r2SCAN+rVV10 predicts that KNaAgCl3 in P21/m has an average volume per atom of 25.1 Å3/atom.
WC gives In3S2Sb in #71 (at 0.5 GPa) a mean density of states in a window of roughly ±0.2 eV centred on EF of 0.294 states/eV per atom.
r2SCAN meta-GGA gives BaClN3 in #11 (temperature: 300 K) a lattice thermal conductivity along the a axis within a single 100 nm grain of 1.9 W/(m·K) and a lattice thermal conductivity along the c axis within a single 100 nm grain of 1.2 W/(m·K).
r2SCAN+U+rVV10 gives Mn2NiO6Tl2 in #148 a magnitude of the Ni spin magnetic moment with spin-orbit coupling of 1.62 Bohr magnetons, a magnitude of the Mn spin magnetic moment with spin-orbit coupling of 2.67 Bohr magnetons and a total spin magnetic moment with spin-orbit coupling of 4.00 μB per formula unit.